DFT results

- PtSc3Si3 [Pnma]: DFT-r2SCAN magnetic moment 0.00 Bohr magnetons per atom
- FeMgB14 [Imma]: DFT-r2SCAN average volume per atom 7.7 Å³/atom
- SrNa4Te2F2 [P4/mmm], pressure: 1 GPa: SevenNet-0+D3(BJ) (machine-learned potential) average volume per atom 26.9 Å³/atom
- PdNb4Ta4 [I4/mmm]: DFT-r2SCAN zz component of the Ta electric-field-gradient tensor in its principal axis system -1.73 ×10²¹ V/m², η_Q(Ta) 0.63, magnitude of the Ta quadrupole coupling constant 133 MHz, highest ν_NQR(Ta) 27.3 MHz, zz component of the Nb electric-field-gradient tensor in its principal axis system 5.37 ×10²¹ V/m², η_Q(Nb) 0.06
- Ti3CrAg3S8 [R-3m]: DFT-r2SCAN ρ × λ (worst axis) 398 ×10⁻¹⁶ Ω m², current spin polarization -100 %
- TiAlYBaO6 [Pc]: MS2 ρ 5.79 g cm⁻³
- orthorhombic MoO3(100) with an orthorhombic PdSe2(001) overlayer: r2SCAN+rVV10 with HSE06 band edges VBM of the film relative to the substrate 2.56 eV
- Sc4Si [P-1]: DFT-r2SCAN (remark: the magnetic order is undecided) maximum atomic magnetic moment μ_max 0.45 μ_B, magnetization 0.13 T, abs((N_↑ − N_↓)/(N_↑ + N_↓)) at E_F 0.00 %, energy of the lowest non-ferromagnetic order relative to the ferromagnetic state 0.0 meV per magnetic atom
- ZnCd2Te3 [Cc], CB electrons: HSE06+SOC maximum power factor divided by relaxation time at 300 K 1.3 ×10¹⁰ W/(m K² s), maximum power factor divided by relaxation time at 600 K 3.5 ×10¹⁰ W/(m K² s), maximum power factor divided by relaxation time at 900 K 6.2 ×10¹⁰ W/(m K² s)
- HfCaLi2F8 [I-4]: DFT-r2SCAN n-type DOS effective mass 28 m_e, N_C (300 K) 3.8e+21 cm⁻³, gap to the next-higher conduction band 0.91 eV, hole mass 9.7 m_e, valence-band density-of-states effective mass 20 m_e, valence band effective density of states N_v at 300 K 2.3e+21 cm⁻³
- AgCuGa2Se4 [I-42m]: DFT-r2SCAN average volume per atom 23.3 Å³/atom
- Ba2PoF8 [Imm2]: DFT-r2SCAN E_above_hull 5 meV/atom, cohesion energy 4.60 eV per atom, ρ 6.32 g cm⁻³, ΔH_f (incl. SOC) -3.321 eV per atom
- Nb5Sr4O15 [C2/m]: DFT-r2SCAN bulk modulus B_0 196 GPa
- Cu8O7 (0 0 1) [Cm], O-terminated, with O and 4 Cu beneath and, on the other side, terminated by 2 O, with 3 Cu beneath: DFT-r2SCAN average surface energy 0.80 J/m², azimuthally averaged mean surface stress (tensile > 0) 0.7 N/m
- GdOF [Cmme]: PBEsol+SOC magnetic moment 0.00 Bohr magnetons per atom
- Au4AgCu [C2/m]: DFT-r2SCAN (remark: metallic, and in good metals electrons carry most of the heat) Pugh ratio (K/G) 5.87, longitudinal speed of sound 3.33 km s⁻¹, transverse sound velocity 1.24 km s⁻¹, Debye-averaged speed of sound 1.41 km s⁻¹, Debye temperature T_D 164 K, lower limit of lattice thermal conductivity 0.50 W/(m·K)
- BiMg3Sb [P3m1]: r2SCAN+rVV10 one-dimensional r.m.s. amplitude of vibration of magnesium atoms at 0 K 0.067 Å, one-dimensional r.m.s. amplitude of vibration of bismuth atoms at 0 K 0.039 Å, one-dimensional r.m.s. amplitude of vibration of antimony atoms at 0 K 0.043 Å
- CoSn2 (cobalt distannide) [I4/mcm], Ru_{Co} center, on 1 of 8 sublattice sites: DFT-PBEsol mean density of states in a window of roughly ±0.4 eV centred on E_F 0.578 states/eV per atom
- SnHfRu2 [P4/mmm]: DFT-r2SCAN magnitude of the Hf quadrupole coupling constant 703 MHz, highest ν_NQR(Hf) 151 MHz, zz component of the Sn electric-field-gradient tensor in its principal axis system 8.53 ×10²¹ V/m², η_Q(Sn) 0.00
- Ga7As6Sb [R3m], (0001) in-plane biaxial strain of +3%: DFT-PBEsol average volume per atom 24.6 Å³/atom
- MnB4 (manganese tetraboride) [Pnnm], uniaxial strain ∥ [001]: +1.5%: DFT-PBEsol magnetic moment 0.11 Bohr magnetons per atom
- OsLiF6 [R-3]: DFT (LDA) (remark: doubtful: it relaxed to a cell whose proportions differ from the given one's by over 8%) magnetic moment 0.38 Bohr magnetons per atom
- PbPdF6 [R-3]: HSE12s+SOC (remark: doubtful: it relaxed to a cell whose proportions differ from the given one's by over 8%) softest optical mode frequency at q = 0 (negative if unstable) 34.15 cm^-1
- Nb4C3 [C2/m]: r2SCAN+SOC mean density of states in a window of roughly ±0.2 eV centred on E_F 0.386 states/eV per atom